First-principles data

Crystal, Space group, Case, Functional, Remark, Result
BaBiBS4, C2/m, "S vacancy, site 4i at 0.34 0 0.95, in the growth that favours it most", r²SCAN with HSE06 band edges, -, formation energy with Fermi level at valence band top (charge +2) -2.04 eV; formation energy with Fermi level at valence band top (charge +1) -0.20 eV; formation energy with Fermi level at valence band top (charge 0) 1.44 eV; formation energy with Fermi level at valence band top (charge -1) 3.44 eV; formation energy with Fermi level at valence band top (charge -2) 4.97 eV
Br2Cl2MgNa2, "Cmmm, orthorhombic", -, r²SCAN, -, shear modulus (Hill average) 12.91 GPa; Young's modulus (Hill average) 31.97 GPa; Poisson's ratio (Hill average) 0.238; longitudinal speed of sound in a polycrystal 3.674 km/s; transverse speed of sound in a polycrystal 2.154 km/s
LiRuGe, Cmcm, -, anisotropic Eliashberg theory in r²SCAN, -, superconducting temperature by anisotropic Eliashberg theory in r2SCAN 0.0 K
CuIrS2, "P21/m, monoclinic", -, HSE, -, theoretical least direct gap 2.16 eV; theoretical band gap with spin-orbit coupling 1.95 eV; theoretical least direct gap with spin-orbit coupling 2.16 eV
La3Ni2In3, P-62m, -, r²SCAN, -, width of hyperbolic range 0.00 eV; mean interband ε2 from 800 to 2500 nm 40
C14H20O8, "C2, monoclinic", -, r²SCAN+rVV10, -, nearest neighbours (C–H) 1.09 Å; nearest neighbours (C–O) 1.21 Å
oxammite (C2H10N2O5), -, -, HSE06+D3(BJ), doubtful, hole mass (harmonic mean over directions) 4.702 m_e
cuprous aluminum tetrabromide (CuAlBr4), "P-42c, tetragonal", temperature: 300 K, r²SCAN+rVV10, -, cubic forces at classical thermal displacements percent of harmonic 22; four phonon percent of heat carrying phonons scattering 24; tunnelling percent of conductivity 14
Ca2MoO4, "Pbca, orthorhombic", "(0 0 1) surface, outermost layer O, subsurface Ca, from the bulk band edges", HSE, -, surface electron affinity 1.2 eV
SrPdV2O8, P-3m1, -, r²SCAN, -, elastic constant (C11) 147 GPa; elastic constant (C12) 76.4 GPa; elastic constant (C13) 52.0 GPa; elastic constant (C33) 106 GPa; elastic constant (C44) 14.3 GPa; elastic constant (C14) 16.0 GPa
Ag0.375Cu0.625GaSe2, "I-42d, tetragonal", disordered solid solution, r²SCAN, -, volume 23 Å³/atom
Sr6BeTh6F30, R-3, -, r²SCAN+rVV10, -, theoretical band gap 1.0 eV
Fe2O12P3, "R-3c, rhombohedral", -, r²SCAN+U, -, shear modulus 33.2 GPa; Young's modulus 88.2 GPa; Poisson ratio 0.33; density 2.69 g/cm³; hydrostatic bulk modulus 80.1 GPa; universal anisotropy index 1.5
low-temperature monoclinic bismuth orthophosphate, -, "point defect N_O, Wyckoff site 4e at 0.35, 0.6, 0.04, growth conditions giving the lowest defect formation energy", r²SCAN with HSE06 band edges, -, formation energy with Fermi level at valence band top (charge +3) -1.04 eV; formation energy with Fermi level at valence band top (charge +2) -0.23 eV; formation energy with Fermi level at valence band top (charge +1) 1.09 eV; formation energy with Fermi level at valence band top (charge 0) 2.60 eV; formation energy with Fermi level at valence band top (charge -1) 4.32 eV
indium tribromide (InBr3), "R-3, rhombohedral", point defect Sn_In, HSE, -, transition level above valence band (+1/0) 2.23 eV; transition level below conduction band (+1/0) 1.58 eV; transition level above valence band (0/-1) 2.44 eV; transition level below conduction band (0/-1) 1.36 eV
AlPSi, "P3m1, trigonal", "point defect C_P, Wyckoff 1c, x = 2/3, y = 1/3, z = 0.42", r²SCAN with HSE06 band edges, -, transition level above valence band (0/-1) 0.06 eV; transition level below conduction band (0/-1) 1.59 eV
As2Ba6NSe, "P21/c, monoclinic", -, r²SCAN+rVV10, -, quadrupole coupling size (N) 0.439 MHz; highest NQR line (N) 0.389 MHz; field gradient Vzz (Se) 3.79 ×10²¹ V/m²; field gradient's asymmetry (Se) 0.98
MnNb2O6, C2/m, -, r²SCAN, -, lowest optical phonon at the zone centre (negative if imaginary) -29.29 cm⁻¹
YbRhIn, Pnma, -, r²SCAN, -, states at the Fermi level 0.96 per eV per atom
Fe(H2PO4)2·2H2O, "P21/c, monoclinic", -, r²SCAN+U+rVV10 and HSE06, -, static permittivity 5
molybdenum tetraphosphide (MoP4), "C2/c, monoclinic", -, optB88-vdW, -, energy of formation -0.3 eV/atom
α-iron tetraphosphide, -, "(0 0 1) surface, outermost layer 2 P, subsurface Fe, from the bulk band edges", r²SCAN, -, surface electron affinity 4.1 eV
Hf3O4Zr9, "R32, rhombohedral", -, r²SCAN, -, volume 18 Å³/atom
Sr3BiO6, R-3, -, HSE, -, theoretical gap of one spin 3.83 eV